Calculated properties

At the DFT (r2SCAN) level, NbVO₅ (space group P4/nmm) ([001] axis strained uniaxially by +1%) shows a mean transverse strain ε_trans of -0.184 %.
According to DFT (r2SCAN), In₄PSb₃ (space group R3m) ([0001] axis strained uniaxially by -1.5%) has a mean transverse strain ε_trans of 0.364 %.
According to r²SCAN+D3(BJ), 2H-NbS2 (space group P63/mmc) (-0.75% uniaxial strain along [1-100]) has a mean transverse strain ε_trans of 0.190 %.
At the DFT (r2SCAN) level, Sr₂Pt₄Ga₃Al (space group P4̄m2) ([001] axis strained uniaxially by +2%) shows a mean transverse strain ε_trans of -0.786 %.
According to DFT (r2SCAN), TiRuPt₂Si₅ (space group P3m1) ([0001] axis strained uniaxially by +1.5%) has a mean transverse strain ε_trans of -0.533 %.
According to DFT (r2SCAN), VNi (space group P4/mmm) ([001] axis strained uniaxially by -0.5%) has a mean transverse strain ε_trans of 0.154 %.